DFT results

Calculations on ScZrPd2Zn2 [P-3m1] with r2SCAN meta-GGA yield a quadrupole coupling size (Zr) of 15.0 MHz, a highest NQR line (Zr) of 4.50 MHz, a field gradient Vzz (Pd) of 12.3 ×10²¹ V/m², a field gradient's asymmetry (Pd) of 0.00, a quadrupole coupling size (Pd) of 196 MHz and a highest NQR line (Pd) of 58.9 MHz.
With r²SCAN+rVV10, we obtain for GdTeBr [Pmmn] an electron mass within layers of 2.5 m_e, an electron density of states mass of 4.3 m_e, an effective density of conduction states at 300 K of 2.2e+20 per cm³, a distance to the next conduction band of its spin of 0.00 eV, a hole mass of 0.61 m_e and a hole mass within layers of 0.41 m_e.
With r2SCAN meta-GGA, we obtain for MnPt12Ga3 [P4/mmm] a field gradient Vzz (Mn) of -0.09 ×10²¹ V/m², a field gradient's asymmetry (Mn) of 0.00, a quadrupole coupling size (Mn) of 0.707 MHz and a highest NQR line (Mn) of 0.212 MHz.
Calculations on Ba4InSb4 [P4_2/nmc] with r²SCAN+rVV10 yield a bulk modulus of 33 GPa.
Calculations on Se [Cc] with r²SCAN+rVV10 yield a mean electron effective mass of 1.10 electron masses.
With HSE06 hybrid DFT, we obtain for CrCo2PdN [P4/mmm] (remark: doubtful: it includes the strain energy of another functional's geometry) a formation energy of -0.2 eV per atom.
Calculations on InGeSe3 [P-31m] with r²SCAN+rVV10 yield a lattice thermal conductivity along a at 300 K by the Boltzmann equation in r2SCAN of 4.56 W/(m K), a lattice thermal conductivity along b at 300 K by the Boltzmann equation in r2SCAN of 4.56 W/(m K), a lattice thermal conductivity along c at 300 K by the Boltzmann equation in r2SCAN of 1.28 W/(m K), a free path beyond which half of the heat is carried at 300 K by the Boltzmann equation in r2SCAN of 51.6 nm, a mean lattice thermal conductivity with one isotope of each element at 300 K by the Boltzmann equation in r2SCAN of 3.50 W/(m K) and a share of the heat-carrying phonons' scattering that is by four-phonon collisions at 300 K by the Boltzmann equation in r2SCAN of 6.6 %.
Calculations on FeCoS2 [P-4m2] with RPA@PBEsol (remark: doubtful: it includes the strain energy of another functional's geometry) yield an energy of mixing from FeS and CoS in the P4/nmm structure of -35.89 meV/atom.